{"compound": "orthorhombic GeS2", "space_group": "Fdd2, No. 43", "system": "Ge-site vanadium (site 1 of 2), site fraction 1/12", "method": "DFT-HSE06", "computed width of the largest electronic gap close to EF [eV]": 2.164, "computed HOMO-LUMO energy gap ΔEHL [eV]": 2.164, "net magnetic moment of the simulation cell (spin only) [μ_B]": 1, "max. atomic spin moment ms [μ_B]": 0.998, "expt.": "undoped GeS2 (phase not stated): band gap 3.4 eV"}
{"compound": "CaIn5S8", "space_group": "F-43m", "method": "r2SCAN+rVV10", "interband ε2 at 3 eV": 2.1, "interband ε2 at 5 eV": 6.2}